When trigonal GeSb$_{4}$Se$_{7}$ (P$\bar{3}$m1) is calculated with BEEF-vdW, the cell volume is 345.5 Å³ and the number of formula units Z is 1.

When orthorhombic SrLaAuTe$_{3}$ (Pnma) is calculated with DFT-r2SCAN, the unit cell volume (Z = 4) is 791.0 Å³ and the volume per atom is 32.96 Å³.

We ran MACE-MPA-0 (machine-learned potential) on tetragonal TaTiV$_{2}$Pd$_{12}$ (I4/mmm) and found that its unit cell volume is 485.8 Å³ and its number of atoms in the cell is 32.

We ran MACE-MPA-0+D3(BJ) (machine-learned potential) on cubic SiCl$_{4}$ (I$\bar{4}$3m) and found that its unit cell volume is 355.9 Å³ and its number of formula units Z is 2.

We ran DFT-r2SCAN on Au$_2$Ge$_2$Sm (I4/mmm) and found that its unit-cell volume is 206.7 Å³ and its number of formula units Z is 2.

When orthorhombic Pb$_{2}$ZrTiO$_{6}$ (Amm2) is calculated with DFT (LDA), the conventional cell volume is 261.2 Å³, the number of atoms in the cell is 20 and the volume per atom is 13.06 Å³.

We ran DFT-r2SCAN on tetragonal Y$_{4}$TaN$_{5}$ (I4) and found that its unit cell volume is 273.8 Å³ and its number of atoms in the cell is 20.

When zincblende AlP (F$\bar{4}$3m) is calculated with DFT-PBE, the cell volume (Z = 4) is 167.2 Å³ and the volume per atom is 20.90 Å³.

When tetragonal Co$_{3}$Pt$_{2}$Mn$_{2}$ (I4/mmm) is calculated with DFT-PBE, the cell volume (14 atoms) is 172.1 Å³ and the volume per atom is 12.29 Å³.

We ran DFT-r2SCAN on orthorhombic DyMoB$_{4}$ (Pbam) and found that its volume of the unit cell is 253.4 Å³, its number of formula units Z is 4 and its volume per atom is 10.56 Å³.

When monoclinic CdGa$_{4}$P$_{4}$S (Cm) is calculated with SevenNet-l3i5+D3(BJ) (machine-learned potential), the volume of the conventional unit cell (Z = 2) is 420.3 Å³.

When orthorhombic KCuSi$_{2}$ (Ama2) is calculated with DFT-r2SCAN, the unit cell volume (Z = 8) is 817.9 Å³ and the volume per atom is 25.56 Å³.

We ran DFT-PBEsol on RbAgAlF6 (C2) and found that its cell volume is 306.4 Å³, its number of atoms in the cell is 18 and its volume per atom is 17.02 Å³.

We ran DFT-r2SCAN on tetragonal MgZr$_{3}$Zn$_{4}$ (I4/mmm) and found that its unit cell volume (16 atoms) is 286.2 Å³.

We ran r2SCAN+rVV10 on ZrTiTe6 (Pm) and found that its unit-cell volume is 227.7 Å³ and its number of atoms in the cell is 8.

We ran DFT-PBEsol on hexagonal In$_{2}$ZrN$_{2}$S$_{2}$ (P$\bar{6}$m2) and found that its unit cell volume is 124.1 Å³ and its number of formula units Z is 1.

We ran PET-OMAD-S (machine-learned potential) on orthorhombic CdGePAs (I2$_{1}$2$_{1}$2$_{1}$) and found that its unit cell volume (Z = 4) is 375.8 Å³.

When tetragonal CrNbN$_{2}$ (P4/mmm) is calculated with PET-OMat-S (machine-learned potential), the volume of the unit cell (4 atoms) is 40.57 Å³.

We ran GFN1-xTB (tight binding) on SC16 AlAs and found that its volume of the unit cell (16 atoms) is 310.0 Å³ and its volume per atom is 19.38 Å³.

When cubic PbFeO$_{3}$ (Pm$\bar{3}$m) is calculated with HSE12, the conventional cell volume is 57.79 Å³ and the number of formula units Z is 1.

We ran DFT-PBEsol on orthorhombic Y$_{4}$GaN$_{5}$ (Immm) and found that its unit cell volume is 269.5 Å³, its number of formula units Z is 2 and its volume per atom is 13.48 Å³.

When hexagonal CoCN$_{2}$ (P6$_{3}$/mmc) is calculated with MACE-MPA-0 (machine-learned potential), the unit-cell volume (Z = 2) is 73.72 Å³.

We ran MACE-MPA-0 (machine-learned potential) on hexagonal Ti$_{2}$InGe (P6$_{3}$/mmc) and found that its unit cell volume is 153.5 Å³ and its number of formula units Z is 2.

When trigonal CdCoIO$_{6}$ (P312) is calculated with DFT-r2SCAN, the volume of the conventional unit cell (9 atoms) is 105.1 Å³.